crystal	symmetry	method	volume [Å³/atom]
TiPdSb	Pnma	DFT-r2SCAN	18.4
Sc2GeSe	R-3m	DFT-r2SCAN	20.9